At the r2SCAN level, CuAgAu4 in C2/m shows a bulk modulus of 144 GPa.
According to r2SCAN, CaLaPt2 in Fm-3m has a plasma frequency of 5.44 eV, a rms Fermi velocity of 7.47 ×10⁵ m/s and a resistivity times mean free path of 12.7 ×10⁻¹⁶ Ω m².